compound  symmetry  functional  remark  result
lithium thallium aluminum selenide Li2TlAlSe4  I-4  MS2  -  unit-cell volume (16 atoms) 399.6 Å³
silver platinum zirconium oxide Ag2PtZrO5  Pnma  DFT-r2SCAN  -  volume of the conventional unit cell (Z = 4) 469.1 Å³
Ba2CuTeO6  C2/m  revPBE  it relaxed far from the starting structure  cell volume V 632.0 Å³; number of atoms in the cell 40
gadolinium oxide Gd2O3  Pnma  DFT-r2SCAN  -  unit-cell volume (20 atoms) 269.6 Å³; volume per atom 13.48 Å³
magnesium tin oxide MgSnO2  I4mm  SevenNet-0+D3(BJ) (machine-learned potential)  -  unit cell volume 136.7 Å³; number of atoms in the cell 8
YSiTe3  P-31m  MACE-MPA-0+D3(BJ) (machine-learned potential)  -  volume of the unit cell 320.3 Å³; number of formula units Z 2; volume per atom 32.03 Å³
magnesium zinc selenide Mg4ZnSe5  I4/m  DFT-PBEsol  -  unit cell volume (20 atoms) 397.4 Å³
alpha-BaZn2As2  Pnma  DFT-r2SCAN  -  cell volume (Z = 4) 465.8 Å³